Calculated properties

r2SCAN+rVV10 gives Cs3SbTe3 [R3m, no. 160] (temperature: 300) a lattice thermal conductivity in its best direction at 300 K by the Boltzmann equation in r2SCAN of 0.60 W/(m K), a lattice thermal conductivity in its worst direction at 300 K by the Boltzmann equation in r2SCAN of 0.29 W/(m K), a ratio of the best direction's lattice thermal conductivity to the worst's at 300 K by the Boltzmann equation in r2SCAN of 2.06, a mean lattice thermal conductivity with one isotope of each element at 300 K by the Boltzmann equation in r2SCAN of 0.40 W/(m K), a mean width of the phonons, as a share of their frequency, at 300 K by the Boltzmann equation in r2SCAN of 4.1 % and a free path beyond which half of the heat is carried at 300 K by the Boltzmann equation in r2SCAN of 6.1 nm. r²SCAN gives AgBaP [P6_3/mmc, no. 194] a lattice thermal conductivity in its best direction at 300 K by the Boltzmann equation in r2SCAN of 3.92 W/(m K), a free path beyond which half of the heat is carried at 300 K by the Boltzmann equation in r2SCAN of 18.5 nm and a mean lattice thermal conductivity with one isotope of each element at 300 K by the Boltzmann equation in r2SCAN of 3.79 W/(m K). r²SCAN predicts that Ag3P2Rb3 [R-3m, no. 166] (temperature: 300) has a lattice thermal conductivity in its best direction at 300 K by the Boltzmann equation in r2SCAN of 0.76 W/(m K), a mean lattice thermal conductivity with one isotope of each element at 300 K by the Boltzmann equation in r2SCAN of 0.75 W/(m K), a mean width of the phonons, as a share of their frequency, in r2SCAN at 300 K of 3.6 %, a share of the lattice thermal conductivity that is tunnelling between modes in r2SCAN at 300 K of 14 %, a share of the heat-carrying phonons' scattering that is by four-phonon collisions at 300 K by the Boltzmann equation in r2SCAN of 22 % and a free path beyond which half of the heat is carried at 300 K by the Boltzmann equation in r2SCAN of 8.5 nm. r²SCAN gives TiSnO4 [Cmm2] (temperature: 300) a lattice thermal conductivity in its best direction at 300 K by the Boltzmann equation in r2SCAN of 18.16 W/(m K), a lattice thermal conductivity in its worst direction at 300 K by the Boltzmann equation in r2SCAN of 9.05 W/(m K), a ratio of the best direction's lattice thermal conductivity to the worst's at 300 K by the Boltzmann equation in r2SCAN of 2.01, a mean lattice thermal conductivity with one isotope of each element at 300 K by the Boltzmann equation in r2SCAN of 13.80 W/(m K), a mean width of the phonons, as a share of their frequency, at 300 K by the Boltzmann equation in r2SCAN of 2.9 % and a share of the lattice thermal conductivity that is tunnelling between modes at 300 K by the Boltzmann equation in r2SCAN of 3 %.